We ran r2SCAN+rVV10 on melt-quenched amorphous Si-doped ZnO (20 cation % Si) (remark: a learned potential made the glass) and found that its mass density ρm is 4.846 g/cm³, its elastic modulus (E) is 84.924 GPa, its avg. CN of cations is 4.170, its mean bond distance is 1.916 angstrom and its ΔEf is -1.941 eV per atom.
We ran DFT-r2SCAN on BaSrOsH6 in F-43m and found that its mass per unit volume is 5.771 g/cm³, its mean nearest-neighbor separation is 1.964 angstrom, its lattice parameter a is 7.856 angstrom, its average bond length from Ba to its 12 closest atoms is 2.787 angstrom and its average bond length from Sr to its 12 closest atoms is 2.787 angstrom.
When FeSO4·4H2O in P2_1/c is calculated with r2SCAN+U+rVV10, the mass per unit volume is 2.40 g/cm³ and the energy relative to competing phases is 0 meV/atom. In experiments on FeSO4·4H2O (P21/c), the density is 2.29 g/cm³ (rozenite, calculated from unit cell, X-ray).
When TaMo7F48 in I4/m is calculated with DFT-r2SCAN, the mass per unit volume is 3.23 g/cm³, the energy relative to competing phases is 35 meV/atom and the cohesion energy is 4.29 eV per atom.
When La3VSb5 in P6_3/mcm is calculated with DFT-PBEsol, the mass per unit volume is 7.542 g/cm³, the mean nearest-neighbor separation is 2.977 angstrom, the lattice parameter a is 9.341 angstrom, the lattice parameter c is 6.273 angstrom and the ⟨dNN⟩ (V site, 8-fold coordination) is 2.865 angstrom.
When enargite-type copper selenophosphate is calculated with DFT-r2SCAN, the mass per unit volume is 5.47 g/cm³, the energy relative to competing phases is -18 meV/atom and the cohesion energy is 3.35 eV per atom.
When In2V2O7 in Fd-3m is calculated with DFT-r2SCAN, the mass per unit volume is 6.19 g/cm³, the energy relative to competing phases is 87 meV/atom and the cohesion energy is 5.29 eV per atom.
We ran DFT-r2SCAN on LaAu2InO4 in P2/c and found that its mass per unit volume is 9.05 g/cm³, its energy relative to competing phases is 201 meV/atom and its cohesion energy is 4.71 eV per atom.
We ran DFT-r2SCAN on LiMg2GaS4 in I-42m and found that its mass per unit volume is 2.453 g/cm³, its mean nearest-neighbor separation is 2.348 angstrom, its lattice parameter a is 5.647 angstrom, its lattice parameter c is 10.76 angstrom and its ⟨dNN⟩ (Mg site, 4-fold coordination) is 2.443 angstrom.
When CsSeO2F in Pnma is calculated with DFT-r2SCAN, the mass per unit volume is 4.29 g/cm³ and the cohesion energy is 3.63 eV per atom.
When CsYCdSe3 in Cmcm is calculated with r2SCAN+rVV10, the mass per unit volume is 5.09 g/cm³, the energy relative to competing phases is -7 meV/atom and the cohesion energy is 4.04 eV per atom. In the lab, it shows a density of 5.114 g/cm³ (orthorhombic, 153 K, calculated from X-ray cell).
When melt-quenched amorphous indium-germanium-tellurium-sulfur (7 at.% In, 9 at.% Ge, 72 at.% Te and 12 at.% S) is calculated with r2SCAN+rVV10 (remark: a learned potential made the glass), the mass density ρm is 5.333 g/cm³, the elastic modulus (E) is 20.055 GPa, the mean coordination number is 2.578, the mean bond distance is 2.707 angstrom and the ΔEf is -0.028 eV per atom.
We ran DFT-r2SCAN on Co6Ni4Pd3Cu11 in I4/mmm and found that its mass per unit volume is 9.61 g/cm³, its energy relative to competing phases is 29 meV/atom, its cohesion energy is 4.29 eV per atom and its DOS at the Fermi level is 0.50 per eV per atom.
We ran r2SCAN+rVV10 on amorphous Zr50Nb30La20 oxide (remark: a learned potential made the glass) and found that its dens. is 5.46 g/cm³.
We ran DFT-r2SCAN on SrIn5O8 in F-43m and found that its mass per unit volume is 6.37 g/cm³, its energy relative to competing phases is 82 meV/atom, its cohesion energy is 4.53 eV per atom and its DOS at the Fermi level is 0.10 per eV per atom.
We ran DFT-r2SCAN on BaSnGeO5 in C2/c and found that its mass per unit volume is 5.87 g/cm³.